{"formula": "Mg1 Sn1 Te2", "sg": "R3̄m, no. 166", "xc": "r²SCAN+rVV10", "plasma frequency [eV]": 0.44, "rms Fermi velocity [×10⁵ m/s]": 3.15, "resistivity times mean free path [×10⁻¹⁶ Ω m²]": 824, "lowest plasma frequency [eV]": 0.42, "highest plasma frequency [eV]": 0.48, "resistivity times mean free path along best axis [×10⁻¹⁶ Ω m²]": 704}
{"formula": "Ca2 Mn1 O6 Ti1", "sg": "P2₁/c, no. 14", "xc": "r²SCAN+U", "gap slope with pressure [meV/GPa]": 31.3, "computed gap slope with log volume [eV]": -6.08, "computed least direct gap slope with log volume [eV]": -6.12, "log moment slope with log volume": 0.45, "hydrostatic bulk modulus [GPa]": 195}